Computed values

When K1 O2 Tl1 [R3̄m] is calculated with PBEsol, the min. optical phonon freq. at Γ (imag. as negative) is 103.6 1/cm, the isotropic average of the lattice thermal conductivity tensor at 300 K is 4.523 W/(m K), the lattice contribution to the thermal conductivity normal to the c axis at 300 K is 5.348 W/(m K), the c-axis phonon thermal conductivity κph at T = 300 K is 2.873 W/(m K) and the κl,avg (300 K, no isotope scattering) is 4.537 W/(m K).
We ran PBEsol on Ag1 C1 N1 O1 [R3m] and found that its θD from elastic constants is 125.9 K.
We ran r2SCAN+rVV10 on Cl6 Mg2 Ra1 [P3̄1m] and found that its D_calc is 3.23 g/cc, its energy relative to competing phases is 37 meV atom⁻¹ and its cohesive energy of the solid is 3.90 eV per atom.
We ran GFN1-xTB (tight binding) on Al substituting for Si in diamond cubic Si [Fd-3m] (6.25% Al) and found that its calculated energy gap between occupied and unoccupied states is 0.000 eV.
We ran r2SCAN+rVV10 on HgTaS2 [Pbcm] and found that its E_form is -0.92 eV per atom.
When Cl12 Mn3 W2 [P31m] is calculated with r2SCAN+U+rVV10, the D_calc is 3.96 g/cc and the energy relative to competing phases is 55 meV atom⁻¹.
When C5Ge2Si5 [Pmm2] is calculated with PBEsol, the E_form is 0.41 eV per atom.
When Br4 Cs1 Rb3 [Pm3̄m] is calculated with PET-OMAD-S (machine-learned potential), the cell volume per atom is 41.9 A^3/atom.
When LiGa2Ge [Fm-3m] is calculated with PBE (remark: doubtful), the Fermi velocity averaged over the Fermi surface is 6.882 10⁵ m/s.
We ran PBE on Mn1 P2 [Pnnm] and found that its D_calc is 4.84 g/cc, its energy relative to competing phases is 38 meV atom⁻¹, its cohesive energy of the solid is 4.08 eV per atom and its total density of states (TDOS) at EF is 0.43 per eV per atom.
We ran r2SCAN+rVV10 on Rb2CaSnPo4 [Cmc21] and found that its incompressibility is 17 GPa.
When Ag1 Cd1 [Pm3̄m] is calculated with r2SCAN, the D_calc is 9.78 g/cc, the energy relative to competing phases is -5 meV atom⁻¹, the cohesive energy of the solid is 2.03 eV per atom and the total density of states (TDOS) at EF is 0.25 per eV per atom.